At the MACE-MPA-0 (machine-learned potential) level, CaLaAuZn [F-43m] (remark: without LO-TO splitting) shows a top zone-centre optical mode of 142 cm⁻¹. According to hybrid DFT (HSE06), WC-type ruthenium monoboride (under biaxial strain of +2% in the (10-10) plane, other dimensions fixed) (remark: without LO-TO splitting) has a top zone-centre optical mode of 503 cm⁻¹.